Simulation summary

## germanium carbide (P3m1, No. 156)
DFT-r2SCAN results
unit cell volume (6 atoms): 77.79 Å³

## Ba₄Si₃Ge₉ (Cm, No. 8)
PET-MAD-S 1.6 (machine-learned potential) results
unit cell volume: 793.3 Å³
number of formula units Z: 2

## C₁₈H₁₂BrN₅O (P1̄, No. 2)
r2SCAN+rVV10 results
unit cell volume (74 atoms): 769.6 Å³

## half-Heusler MnPdSb (F4̄3m, No. 216)
DFT-r2SCAN results
unit cell volume: 239.0 Å³
number of atoms in the cell: 12
volume per atom: 19.92 Å³

## sodium trichlorostannate (R3c, No. 161)
vdW-DF results
unit cell volume (hexagonal axes): 904.4 Å³
number of atoms in the cell: 30

## Ga₅N₂As₃ (I4̄m2, No. 119)
r2SCAN-L results
unit cell volume: 352.7 Å³
number of formula units Z: 2

## Ca₂ScVO₆ (I4/m, No. 87)
DFT-PBEsol results
unit cell volume (20 atoms): 226.8 Å³
volume per atom: 11.34 Å³

## KCuCdS₂ (I4̄m2, No. 119)
MACE-MPA-0 (machine-learned potential) results
unit cell volume (Z = 2): 234.4 Å³

## Cs₃TaSe₅ (P6₃/m, No. 176)
r2SCAN+rVV10 results
unit cell volume (18 atoms): 607.5 Å³

## BaSrHf2O6 (P4/mmm)
SevenNet-l3i5 (machine-learned potential) results
unit cell volume: 145.2 Å³
number of formula units Z: 1

## titanium monosilicide (Cmcm, No. 63)
DFT-r2SCAN results
unit cell volume: 118.0 Å³
number of formula units Z: 4

## Sc₆SeS₄ (C2/m, No. 12)
DFT-PBEsol results
unit cell volume (22 atoms): 407.2 Å³

## C₂₆H₃₂F₂S₂ (P1̄, No. 2)
r2SCAN+rVV10 results
unit cell volume (Z = 1): 543.1 Å³

## Sr₂Ca₂SiGeO₈ (C2, No. 5)
HISS results
unit cell volume: 400.4 Å³
number of formula units Z: 2
volume per atom: 14.30 Å³

## Ta₄V₃ (P6/mmm, No. 191)
DFT-HSE06 results
unit cell volume (Z = 1): 112.6 Å³
volume per atom: 16.09 Å³

## Ti₄SSeTe₆ (Pm, No. 6)
rev-vdW-DF2 results
unit cell volume: 306.7 Å³
number of formula units Z: 1
volume per atom: 25.56 Å³

## Li2TaSbO6 (R3)
PET-OMAD-S (machine-learned potential) results
unit cell volume (hexagonal axes, 30 atoms): 313.7 Å³

## silver gallium ditelluride (P2₁/c, No. 14)
DFT-HSE06 results
unit cell volume (16 atoms): 488.1 Å³

## TiMoC₂ (R3̄m, No. 166)
MACE-MPA-0 (machine-learned potential) results
unit cell volume (hexagonal axes): 123.1 Å³
number of formula units Z: 3

## CdGeZn2O4 (P2/m)
DFT-PBEsol results
unit cell volume (Z = 1): 89.92 Å³

## CsKTe (F4̄3m, No. 216)
MACE-MPA-0 (machine-learned potential) results
unit cell volume (Z = 4): 639.0 Å³

## ZrVCu₂Ga₄ (P4mm, No. 99)
DFT-r2SCAN results
remark: doubtful: the cells may be in different spin or electronic states, so their differences needn't come from the stated change
unit cell volume (8 atoms): 121.3 Å³

## LaRu2Si (Cmcm)
DFT-PBEsol results
unit cell volume (Z = 4): 296.6 Å³

## PbFCl (F4̄3m, No. 216)
DFT-PBE results
unit cell volume: 289.3 Å³
number of atoms in the cell: 12